DFT results

Crystal	Symmetry	Method	Result
AlTi	P6₃/mmc	MACE-MPA-0 (machine-learned potential)	unit-cell volume (Z = 2) 65.79 Å³; volume per atom 16.45 Å³
Cs₂PtGeO₄	P4₂/n	HSEsol	unit-cell volume (Z = 8) 1443 Å³; volume per atom 22.54 Å³
FePt₂Ni	P4/mmm	SevenNet-l3i5 (machine-learned potential)	unit-cell volume 52.96 Å³; number of atoms in the cell 4
CaYAsS	P4/mmm	PBEsol	unit-cell volume (4 atoms) 92.56 Å³; volume per atom 23.14 Å³
antiperovskite La₃AlC	-	HSE06	unit-cell volume (Z = 1) 142.6 Å³; volume per atom 28.52 Å³
Na₂AgInBr₆	R3	r2SCAN+rVV10	unit-cell volume (hexagonal axes, 30 atoms) 844.2 Å³; volume per atom 28.14 Å³
L12 Pd₃Pt	-	revPBE	unit-cell volume 62.06 Å³; number of formula units Z 1
Cs₂NaAgF₆	I4/mmm	PBE	unit-cell volume (20 atoms) 380.9 Å³